First-principles data

Within r2SCAN meta-GGA, AlN2Y (P4/mmm, No. 123) is found to have a unit cell volume (Z = 1) of 48.29 Å³.

Within PET-OMat-S (machine-learned potential), Ga2B2N2SbAs (Cm) is found to have a unit cell volume (Z = 2) of 229.3 Å³.

Within DFT (PBEsol), MgPd3Te4 (P-3m1, No. 164) is found to have a cell volume V of 176.7 Å³, a number of formula units Z of 1 and a volume per atom of 22.09 Å³.

Within HSE06 hybrid DFT, Ga4Al2PSb5 (P3m1) is found to have a volume of the unit cell of 331.4 Å³ and a number of formula units Z of 1.

Within r2SCAN meta-GGA, H8Mg3Y7 (P4/mmm, No. 123) is found to have a volume of the unit cell of 306.9 Å³ and a number of formula units Z of 1.

Within DFT (PBEsol), Ca2PbS6SrZn2 (Amm2, No. 38) is found to have a conventional cell volume of 540.1 Å³ and a number of atoms in the cell of 24.

Within r²SCAN+U, AlB2MoO6 (R-3, No. 148) is found to have a volume of the unit cell (hexagonal axes) of 269.7 Å³ and a number of formula units Z of 3.

Within r²SCAN+U, LiNi4O8 (C2/m, No. 12) is found to have a unit-cell volume (26 atoms) of 264.7 Å³.

Within r2SCAN meta-GGA, BaCaO6Zr2 (P4/mmm, No. 123) is found to have a unit-cell volume of 143.7 Å³ and a number of formula units Z of 1.

Li5Pt6P6 (Im-3m) was studied in DFT (PBEsol), where its unit cell volume equals 509.3 Å³ and its number of formula units Z equals 2.

AgAlSe2 (R-3m) was studied in MACE-MPA-0 (machine-learned potential), where its unit-cell volume (hexagonal axes, Z = 3) equals 283.8 Å³.

Cd2Ga2O5 (R3m, No. 160) was studied in HSE06 hybrid DFT, where its volume of the conventional unit cell (hexagonal axes, 27 atoms) equals 338.3 Å³ and its volume per atom equals 12.53 Å³.

Within r2SCAN meta-GGA, AsSbSc2 (Imma, No. 74) is found to have a volume of the unit cell of 737.2 Å³, a number of formula units Z of 8 and a volume per atom of 23.04 Å³.

Within vdW-DF-cx, BaO6SrTi2 (Amm2, No. 38) is found to have a unit cell volume (20 atoms) of 247.0 Å³.

Within DFT (PBEsol), Ga2Al3As4Sb (R3m) is found to have a conventional cell volume (hexagonal axes) of 724.8 Å³, a number of formula units Z of 3 and a volume per atom of 24.16 Å³.

Within DFT-LDA, Ba2NH (R3m) is found to have a unit cell volume (hexagonal axes) of 264.4 Å³, a number of atoms in the cell of 12 and a volume per atom of 22.03 Å³.